Simulation summary

1. Ca3In2Si3O12 (Ia-3d), In on Ca's site: r²SCAN with HSE06 band edges ZPL for capture of a valence-band hole (initial charge state 0) 4.38 eV, mean phonon energy ħω for hole capture at q = 0 58 meV, emission peak energy for radiative hole capture in charge state 0 3.23 eV